Calculated properties

the study of a defect in HSE06 (with r2SCAN's lattice and size correction) gives O-site F (F_O) in orthorhombic Ca2PO3N (space group Pnma) a HSE06 acceptor ionisation energy of the defect, measured from the top of the valence band of 3.12 eV, a HSE06 energy separation between the deepest defect level and the nearest band edge of 2.33 eV and an ionisation energy of the F donor (E_CBM − E_D) from HSE06 of 2.33 eV.